First-principles data

| Compound | Symmetry | System | Theory | Remark | Valence band maximum below the vacuum level [eV] |
|---|---|---|---|---|---|
| orthorhombic BaP4Te2 | #62 | (101) face | r2SCAN+rVV10 | - | 4.8 |
| Sr5Ge2P6 | Pbam | (110) surface, ending in Sr over P, Sr and GeP, from the bulk band edges | r2SCAN+rVV10 | - | 2.2 |
| zircon-type TmVO4 | - | (100) face | DFT (PBEsol) | 4f levels left out | 7.4 |
| monoclinic TbSnO3Cl | #12 | (001) face | DFT (r2SCAN) | 4f levels left out | 7.8 |
| Ca3CuIrO6 | C2/c | (11-1) surface, ending in Ca over CaO2, from the bulk band edges | hybrid DFT (HSE06) | - | 3.7 |
| tetragonal InO | #139 | (100) face, terminated by InO over InO, from the bulk band edges | DFT (r2SCAN) | - | 5.0 |
| cristobalite-type BPO4 | I-4 | (100) surface, ending in half a plane of O over O, from the bulk band edges | hybrid DFT (HSE06) | - | 11.7 |
| monoclinic WMo2S5Te | #8 | two-dimensional structure, 3L | DFT (PBEsol) | doubtful | 3.9 |
| monoclinic InNb3O9 | #7 | (010) face | r2SCAN+rVV10 | - | 7.3 |
| MnTi2S6 | P-31m | (0001) surface | DFT (r2SCAN) | - | 6.0 |
| Ba3Cu2O5 | Immm | (112) surface, ending in BaO over Cu, from the bulk band edges | hybrid DFT (HSE06) | - | 3.9 |
| Rb2PdH4 | P42/mnm | (100) surface, 8.7 Å film | DFT (PBEsol) | - | 4.5 |